Simulation summary

Ti3Ir3Al2 (space group R3m); r²SCAN; rigidity modulus: 117 GPa; elastic modulus: 296 GPa; ν: 0.26; density ρ: 11 g/cc; incompressibility K: 208 GPa; universal anisotropy index (5G_V/G_R + K_V/K_R − 6): 0.09
Mg5CdO6 (space group C2/m); r²SCAN; rigidity modulus: 108 GPa; elastic modulus: 265 GPa; ν: 0.23; density ρ: 4.56 g/cc; incompressibility K: 161 GPa; universal anisotropy index (5G_V/G_R + K_V/K_R − 6): 0.16
Sr2H2ICl (space group P4mm); r²SCAN; rigidity modulus: 19 GPa; elastic modulus: 46 GPa
LaMg₂VN₄ (space group Pmn2₁); r²SCAN; rigidity modulus: 45.6 GPa; elastic modulus: 122 GPa; ν: 0.33; density ρ: 4.36 g/cc; incompressibility K: 120 GPa; universal anisotropy index (5G_V/G_R + K_V/K_R − 6): 0.61
AcMn₃Cr₄O₁₂ (space group Im3̄); r2SCAN+U; rigidity modulus: 113 GPa; elastic modulus: 288 GPa; ν: 0.27; density ρ: 6.37 g/cc; incompressibility K: 213 GPa; universal anisotropy index (5G_V/G_R + K_V/K_R − 6): 0.09
Mn₃FeCo₄Sb₂ (space group I4/mmm); r²SCAN; rigidity modulus: 57 GPa; elastic modulus: 146 GPa
C₁₀H₁₈MgN₁₂O₆ (space group P1̄); r2SCAN+rVV10; rigidity modulus: 6.5 GPa; elastic modulus: 18.0 GPa; ν: 0.38; density ρ: 1.70 g/cc; incompressibility K: 15.9 GPa; universal anisotropy index (5G_V/G_R + K_V/K_R − 6): 26
C₁₆H₁₃N₃ (space group P1̄); r2SCAN+rVV10; rigidity modulus: 5.9 GPa; elastic modulus: 15.4 GPa; ν: 0.30; density ρ: 1.42 g/cc; incompressibility K: 12.0 GPa; universal anisotropy index (5G_V/G_R + K_V/K_R − 6): 3.8
BaCuMnTe₃ (space group Cmcm); r2SCAN+rVV10; rigidity modulus: 14.5 GPa; elastic modulus: 38.9 GPa; ν: 0.35; density ρ: 6.37 g/cc; incompressibility K: 41.4 GPa; universal anisotropy index (5G_V/G_R + K_V/K_R − 6): 2.0
La7Y (space group Fm-3m); r²SCAN; rigidity modulus: 12.7 GPa; elastic modulus: 32.6 GPa; ν: 0.28; density ρ: 6.02 g/cc; incompressibility K: 25.0 GPa; universal anisotropy index (5G_V/G_R + K_V/K_R − 6): 0.69
Cs₂S₅O₁₆ (space group P2₁); r²SCAN; rigidity modulus: 5.9 GPa; elastic modulus: 15.4 GPa; ν: 0.31; density ρ: 2.96 g/cc; incompressibility K: 13.5 GPa; universal anisotropy index (5G_V/G_R + K_V/K_R − 6): 0.46
K2MgV2O7 (space group P42/mnm); r²SCAN; rigidity modulus: 17.8 GPa; elastic modulus: 46.5 GPa; ν: 0.31; density ρ: 2.64 g/cc; incompressibility K: 39.1 GPa; universal anisotropy index (5G_V/G_R + K_V/K_R − 6): 0.57
La₂ScZrO (space group P4/mmm); r²SCAN; rigidity modulus: 45.7 GPa; elastic modulus: 111 GPa; ν: 0.22; density ρ: 5.99 g/cc; incompressibility K: 63.2 GPa; universal anisotropy index (5G_V/G_R + K_V/K_R − 6): 0.24
K₃Tb(PO₄)₂ (space group P2₁/m); r²SCAN; rigidity modulus: 34.0 GPa; elastic modulus: 86.0 GPa; ν: 0.27; density ρ: 3.98 g/cc; incompressibility K: 59.2 GPa; universal anisotropy index (5G_V/G_R + K_V/K_R − 6): 0.43
Bi₃SbS₆ (space group P2₁/m); r2SCAN+rVV10; rigidity modulus: 17 GPa; elastic modulus: 44 GPa
NiPtZn₂ (space group I4/mmm); r²SCAN; rigidity modulus: 61.7 GPa; elastic modulus: 166 GPa; ν: 0.35; density ρ: 12.3 g/cc; incompressibility K: 182 GPa; universal anisotropy index (5G_V/G_R + K_V/K_R − 6): 1.5